Simulation summary

Compound, Symmetry, Functional, Result
BaSr3Bi2S, I4mm, DFT-PBEsol, volume of the conventional unit cell 529.1 Å³; number of formula units Z 2; volume per atom 37.79 Å³
BaCu2AgIn, I4mm, PET-OMat-S (machine-learned potential), volume of the conventional unit cell 236.7 Å³; number of formula units Z 2
CaV2O6, C2/m, DFT (r2SCAN), volume of the conventional unit cell (18 atoms) 221.0 Å³; volume per atom 12.28 Å³
Hf2CoSn, P2_1/m, PET-OMat-S (machine-learned potential), volume of the conventional unit cell 156.3 Å³; number of formula units Z 2
spinel-type HgAl2Se4, -, DFT (r2SCAN), volume of the conventional unit cell 1291 Å³; number of atoms in the cell 56
Lu2AsO2, I4/mmm, SevenNet-l3i5 (machine-learned potential), volume of the conventional unit cell 169.8 Å³; number of atoms in the cell 10; volume per atom 16.98 Å³
SrPbW2O8, I-4, DFT-PBEsol, volume of the conventional unit cell 351.9 Å³; number of formula units Z 2
Ga2Al2P3As, R3m, GFN1-xTB (tight binding), "volume of the conventional unit cell (hexagonal axes, 24 atoms) 529.1 Å³"